r²SCAN run on Y4Al4O11 (P1, #1) finished: lattice contribution to the thermal conductivity at 300 K, maximized over direction (Boltzmann equation, r2SCAN functional) = 10.43 W m-1 K-1
r2SCAN+rVV10 run on AuAlSnTe4 (I-4, #82), temperature: 300 finished: lattice contribution to the thermal conductivity at 300 K, maximized over direction (Boltzmann equation, r2SCAN functional) = 0.95 W m-1 K-1, mean κ_lat at 300 K with no phonon–isotope scattering (r2SCAN phonon BTE) = 0.92 W m-1 K-1, 4-phonon to total scattering rate ratio for heat-carrying modes (phonon BTE, r2SCAN, 300 K) = 21.8 %, mean free path above which phonons carry half of the heat at 300 K (Boltzmann transport, r²SCAN) = 39.7 nm, BTE-calculated LTC along the a axis at 300 K using r2SCAN = 0.95 W m-1 K-1, b-axis lattice thermal conductivity at 300 K from the Boltzmann transport equation with r2SCAN = 0.95 W m-1 K-1
r²SCAN run on BeW6O12 (R-3, #148) finished: lattice contribution to the thermal conductivity at 300 K, maximized over direction (Boltzmann equation, r2SCAN functional) = 17.48 W m-1 K-1
r²SCAN run on ScTa3S6 (R32, #155), temperature: 300 finished: lattice contribution to the thermal conductivity at 300 K, maximized over direction (Boltzmann equation, r2SCAN functional) = 33.93 W m-1 K-1, mean κ_lat at 300 K with no phonon–isotope scattering (r2SCAN phonon BTE) = 26.66 W m-1 K-1, 4-phonon to total scattering rate ratio for heat-carrying modes (phonon BTE, r2SCAN, 300 K) = 3.0 %, mean free path above which phonons carry half of the heat at 300 K (Boltzmann transport, r²SCAN) = 143.6 nm, BTE-calculated LTC along the a axis at 300 K using r2SCAN = 33.93 W m-1 K-1, b-axis lattice thermal conductivity at 300 K from the Boltzmann transport equation with r2SCAN = 33.93 W m-1 K-1
r²SCAN run on LiAl3P2S2 (P-4m2, #115), temperature: 300 finished: lattice contribution to the thermal conductivity at 300 K, maximized over direction (Boltzmann equation, r2SCAN functional) = 51.74 W m-1 K-1, mean κ_lat at 300 K with no phonon–isotope scattering (r2SCAN phonon BTE) = 40.83 W m-1 K-1, 4-phonon to total scattering rate ratio for heat-carrying modes (phonon BTE, r2SCAN, 300 K) = 9.7 %, mean free path above which phonons carry half of the heat at 300 K (Boltzmann transport, r²SCAN) = 121.6 nm, BTE-calculated LTC along the a axis at 300 K using r2SCAN = 51.74 W m-1 K-1, b-axis lattice thermal conductivity at 300 K from the Boltzmann transport equation with r2SCAN = 51.74 W m-1 K-1
r2SCAN+rVV10 run on Cs2Si2Te2Se3 (P2_13, #198), temperature: 300 finished: lattice contribution to the thermal conductivity at 300 K, maximized over direction (Boltzmann equation, r2SCAN functional) = 0.19 W m-1 K-1, mean κ_lat at 300 K with no phonon–isotope scattering (r2SCAN phonon BTE) = 0.19 W m-1 K-1, 4-phonon to total scattering rate ratio for heat-carrying modes (phonon BTE, r2SCAN, 300 K) = 13.5 %, mean free path above which phonons carry half of the heat at 300 K (Boltzmann transport, r²SCAN) = 8.6 nm, BTE-calculated LTC along the a axis at 300 K using r2SCAN = 0.19 W m-1 K-1, b-axis lattice thermal conductivity at 300 K from the Boltzmann transport equation with r2SCAN = 0.19 W m-1 K-1
r2SCAN+rVV10 run on KSb2Se4 (P-1) finished: lattice contribution to the thermal conductivity at 300 K, maximized over direction (Boltzmann equation, r2SCAN functional) = 0.84 W m-1 K-1
r2SCAN+rVV10 run on Ga2SiTe (I-42d, #122), temperature: 300 finished: lattice contribution to the thermal conductivity at 300 K, maximized over direction (Boltzmann equation, r2SCAN functional) = 12.76 W m-1 K-1, mean κ_lat at 300 K with no phonon–isotope scattering (r2SCAN phonon BTE) = 12.65 W m-1 K-1, 4-phonon to total scattering rate ratio for heat-carrying modes (phonon BTE, r2SCAN, 300 K) = 9.4 %, mean free path above which phonons carry half of the heat at 300 K (Boltzmann transport, r²SCAN) = 160.6 nm, BTE-calculated LTC along the a axis at 300 K using r2SCAN = 12.76 W m-1 K-1, b-axis lattice thermal conductivity at 300 K from the Boltzmann transport equation with r2SCAN = 12.76 W m-1 K-1
r²SCAN run on rhombohedral perovskite LaAlO3 finished: lattice contribution to the thermal conductivity at 300 K, maximized over direction (Boltzmann equation, r2SCAN functional) = 11.50 W m-1 K-1
r2SCAN+rVV10 run on MgBeO2 (I-42d), temperature: 300, grain: 20 finished: lattice contribution to the thermal conductivity at 300 K, maximized over direction (Boltzmann equation, r2SCAN functional) = 34.54 W m-1 K-1, mean κ_lat at 300 K with no phonon–isotope scattering (r2SCAN phonon BTE) = 34.18 W m-1 K-1, 4-phonon to total scattering rate ratio for heat-carrying modes (phonon BTE, r2SCAN, 300 K) = 2.6 %, mean free path above which phonons carry half of the heat at 300 K (Boltzmann transport, r²SCAN) = 51.8 nm, BTE-calculated LTC along the a axis at 300 K using r2SCAN = 34.54 W m-1 K-1, b-axis lattice thermal conductivity at 300 K from the Boltzmann transport equation with r2SCAN = 34.54 W m-1 K-1
r²SCAN run on Pd3SnO8 (P2_1/c, #14) finished: lattice contribution to the thermal conductivity at 300 K, maximized over direction (Boltzmann equation, r2SCAN functional) = 35.42 W m-1 K-1
r2SCAN+rVV10 run on Sc2O2S (P6_3/mmc, #194) finished: lattice contribution to the thermal conductivity at 300 K, maximized over direction (Boltzmann equation, r2SCAN functional) = 18.59 W m-1 K-1